Calculated properties

r2SCAN with HSE06 band edges predicts that Cl on O's site in Lu3ScO6 (space group R-3) (site 18f at 0.03 0.21 0.4, in the growth that favours it most) has a formation energy at the VBM for charge state +1 of -2.89 eV, a formation energy at the VBM for charge state 0 of 2.08 eV and a formation energy at the VBM for charge state -1 of 7.77 eV.
r2SCAN+rVV10 with HSE06 band edges predicts that Mg at the Cu position in CuGa2AsTe2 (space group I-4m2, tetragonal) (at the chemical potential limit most favorable to the defect) has a formation energy at the VBM for charge state +1 of 0.31 eV and a formation energy at the VBM for charge state 0 of 1.25 eV.
r2SCAN+rVV10 with HSE06 band edges predicts that a Sb-on-Zn antisite defect in CaZn2Sb2 (calcium zinc antimonide) (space group P-3m1, trigonal) (at the chemical potential limit most favorable to the defect) (remark: further charges may be stable) has a formation energy at the VBM for charge state +1 of 1.75 eV, a formation energy at the VBM for charge state 0 of 2.02 eV and a formation energy at the VBM for charge state -1 of 2.27 eV.
r2SCAN with HSE06 band edges predicts that interstitial P in MgSiP2 (space group Pna21) (in the growth that favours it most) (remark: further charges may be stable) has a formation energy at the VBM for charge state +3 of 0.48 eV, a formation energy at the VBM for charge state +2 of 0.89 eV, a formation energy at the VBM for charge state +1 of 1.38 eV, a formation energy at the VBM for charge state 0 of 2.40 eV and a formation energy at the VBM for charge state -1 of 3.62 eV.
r2SCAN with HSE06 band edges predicts that Si at the N position in cadmium carbodiimide (space group R-3m, rhombohedral) (in equilibrium with the host's decomposition products) has a formation energy at the VBM for charge state -1 of 8.65 eV.
r2SCAN with HSE06 band edges gives interstitial H in stannite CZGeS (at the chemical potential limit most favorable to the defect) a formation energy at the VBM for charge state +1 of 1.03 eV, a formation energy at the VBM for charge state 0 of 2.56 eV and a formation energy at the VBM for charge state -1 of 3.18 eV.
r2SCAN with HSE06 band edges gives a Se-on-Cd antisite defect in CdBe2Se3 (cadmium beryllium selenide) (space group Fdd2, orthorhombic) (at the chemical potential limit most favorable to the defect) (remark: further charges may be stable) a formation energy at the VBM for charge state +2 of 0.62 eV, a formation energy at the VBM for charge state +1 of 0.89 eV, a formation energy at the VBM for charge state 0 of 1.62 eV, a formation energy at the VBM for charge state -1 of 3.51 eV and a formation energy at the VBM for charge state -2 of 5.24 eV.
r2SCAN+rVV10 with HSE06 band edges gives F on Te's site in AgInTeSe (space group Cc) (in the growth that favours it most) a formation energy at the VBM for charge state +1 of 0.86 eV, a formation energy at the VBM for charge state 0 of 1.78 eV and a formation energy at the VBM for charge state -1 of 2.71 eV.
r2SCAN+rVV10 with HSE06 band edges gives As vacancy in SrLaAsSe (space group R3m) (in the growth that favours it most) (remark: further charges may be stable) a formation energy at the VBM for charge state +3 of -1.98 eV, a formation energy at the VBM for charge state +2 of -1.72 eV, a formation energy at the VBM for charge state +1 of -0.50 eV and a formation energy at the VBM for charge state 0 of 0.85 eV.
r2SCAN with HSE06 band edges gives N at the O position in CuInW2O8 (copper indium tungsten oxide) (space group C2/c, monoclinic) (8f position, fractional coordinates 0.14, 0.05, 0.06, synthesis conditions most favouring the defect) a formation energy at the VBM for charge state 0 of 3.14 eV and a formation energy at the VBM for charge state -1 of 3.23 eV.
r2SCAN with HSE06 band edges predicts that Ge vacancy in Al2GeSe (space group I-42d) (in the growth that favours it most) (remark: further charges may be stable) has a formation energy at the VBM for charge state -4 of 9.12 eV.
r2SCAN with HSE06 band edges predicts that Fe at the Sn position in Ba2TiSnO6 (barium titanium tin oxide) (space group Fm-3m, cubic) (at the chemical potential limit most favorable to the defect) (remark: further charges may be stable) has a formation energy at the VBM for charge state -2 of 5.27 eV.
r2SCAN+rVV10 with HSE06 band edges predicts that Si on Ga's site in CaGa2Se4 (space group I422) (in the growth that favours it most) (remark: further charges may be stable) has a formation energy at the VBM for charge state +1 of -1.14 eV and a formation energy at the VBM for charge state -1 of 3.61 eV.
r2SCAN with HSE06 band edges gives interstitial H in Ba2BiSbO6 (space group C2/m, monoclinic) (at the chemical potential limit most favorable to the defect) a formation energy at the VBM for charge state -1 of 4.50 eV.
r2SCAN with HSE06 band edges predicts that Cs vacancy in Cs3LiTi7O16 (space group P1) (site 1a at 0 0 0, in the growth that favours it most) (remark: further charges may be stable) has a formation energy at the VBM for charge state +2 of -0.45 eV, a formation energy at the VBM for charge state +1 of 0.58 eV and a formation energy at the VBM for charge state -1 of 2.52 eV.
r2SCAN with HSE06 band edges gives F on Te's site in La2O2Te (space group I4/mmm) (in the growth that favours it most) a formation energy at the VBM for charge state +1 of -1.23 eV and a formation energy at the VBM for charge state 0 of 1.05 eV.
r2SCAN with HSE06 band edges gives the Si self-interstitial in Ag2SiSe3 (space group P21/c, monoclinic) (at the chemical potential limit most favorable to the defect) (remark: further charges may be stable) a formation energy at the VBM for charge state -2 of 5.51 eV.
r2SCAN with HSE06 band edges predicts that Al at the Sn position in Cu2ZnSnSeS3 (space group P1, triclinic) (at the chemical potential limit most favorable to the defect) has a formation energy at the VBM for charge state 0 of 0.89 eV and a formation energy at the VBM for charge state -1 of 0.95 eV.
r2SCAN+rVV10 with HSE06 band edges gives O at the P position in AgIn3P2Se2 (space group P-4m2, tetragonal) (at the chemical potential limit most favorable to the defect) (remark: further charges may be stable) a formation energy at the VBM for charge state 0 of 2.35 eV and a formation energy at the VBM for charge state -1 of 3.40 eV.
r2SCAN with HSE06 band edges predicts that F at the O position in LaCO (space group C2/m, monoclinic) (at the chemical potential limit most favorable to the defect) (remark: further charges may be stable) has a formation energy at the VBM for charge state +1 of -3.31 eV.
r2SCAN with HSE06 band edges gives Si at the Al position in In3AlN4 (indium aluminum nitride) (space group Cm, monoclinic) (in equilibrium with the host's decomposition products) (remark: further charges may be stable) a formation energy at the VBM for charge state +1 of -1.22 eV and a formation energy at the VBM for charge state 0 of 0.18 eV.
r2SCAN with HSE06 band edges predicts that a Ca vacancy in Ca2Al2Hf2O9 (calcium aluminum hafnium oxide) (space group Pbcn, orthorhombic) (at the chemical potential limit most favorable to the defect) has a formation energy at the VBM for charge state +2 of 3.34 eV, a formation energy at the VBM for charge state -1 of 5.41 eV and a formation energy at the VBM for charge state -2 of 7.36 eV.
r2SCAN+rVV10 with HSE06 band edges predicts that Si at the Ga position in Ba2YGaTe5 (barium yttrium gallium telluride) (space group Cmc21, orthorhombic) (at the chemical potential limit most favorable to the defect) (remark: further charges may be stable) has a formation energy at the VBM for charge state +1 of -0.14 eV and a formation energy at the VBM for charge state 0 of 0.54 eV.
r2SCAN with HSE06 band edges gives the O self-interstitial in La2Zn2O5 (lanthanum zinc oxide) (space group Pnma, orthorhombic) (at the chemical potential limit most favorable to the defect) (remark: further charges may be stable) a formation energy at the VBM for charge state 0 of 2.01 eV, a formation energy at the VBM for charge state -1 of 2.20 eV and a formation energy at the VBM for charge state -2 of 2.41 eV.
r2SCAN with HSE06 band edges gives Ho at the Zn position in zinc diselenite (space group Pbcn, orthorhombic) (in equilibrium with the host's decomposition products) (remark: further charges may be stable) a formation energy at the VBM for charge state +1 of -0.96 eV.
r2SCAN with HSE06 band edges gives La at the Sr position in strontium lutetium oxide (space group Pnma, orthorhombic) (at the chemical potential limit most favorable to the defect) (remark: further charges may be stable) a formation energy at the VBM for charge state +1 of -4.04 eV and a formation energy at the VBM for charge state -1 of 6.69 eV.
r2SCAN with HSE06 band edges predicts that C on S's site in Al4C2SeS (space group I-4) (in the growth that favours it most) has a formation energy at the VBM for charge state +4 of 5.13 eV, a formation energy at the VBM for charge state +3 of 4.53 eV, a formation energy at the VBM for charge state +1 of 4.29 eV, a formation energy at the VBM for charge state 0 of 4.21 eV, a formation energy at the VBM for charge state -1 of 4.53 eV and a formation energy at the VBM for charge state -2 of 6.08 eV.
r2SCAN with HSE06 band edges predicts that Cd vacancy in Mg2CdS3 (space group Fdd2) (in the growth that favours it most) (remark: further charges may be stable) has a formation energy at the VBM for charge state -2 of 6.07 eV.
r2SCAN with HSE06 band edges predicts that In at the Cd position in Mg4CdS5 (magnesium cadmium sulfide) (space group I-4m2, tetragonal) (at the chemical potential limit most favorable to the defect) (remark: further charges may be stable) has a formation energy at the VBM for charge state +1 of -2.13 eV and a formation energy at the VBM for charge state -1 of 4.53 eV.
r2SCAN with HSE06 band edges predicts that the Ag self-interstitial in cubic spinel AgIn5S8 (space group F-43m, cubic) (at the chemical potential limit most favorable to the defect) has a formation energy at the VBM for charge state +3 of 0.77 eV, a formation energy at the VBM for charge state +2 of 0.31 eV, a formation energy at the VBM for charge state +1 of -0.18 eV and a formation energy at the VBM for charge state 0 of 0.76 eV.
r2SCAN with HSE06 band edges predicts that the O self-interstitial in Ca4NiO6 (calcium nickel oxide) (space group R-3c, rhombohedral) (in equilibrium with the host's decomposition products) (remark: further charges may be stable) has a formation energy at the VBM for charge state +2 of 1.20 eV, a formation energy at the VBM for charge state +1 of 1.21 eV and a formation energy at the VBM for charge state 0 of 1.79 eV.
r2SCAN with HSE06 band edges predicts that Al at the C position in CaB2C2 (space group I4/mcm, tetragonal) (at the chemical potential limit most favorable to the defect) (remark: further charges may be stable) has a formation energy at the VBM for charge state +3 of 3.52 eV.